First-principles data

With r²SCAN, we obtain for tetragonal Hf3RhZn2 intermetallic (P4/mmm, tetragonal) a C11 of 186 GPa, a C12 of 131 GPa, a C13 of 120 GPa, a C33 of 176 GPa, a C44 of 60.3 GPa and a C66 of 78.0 GPa.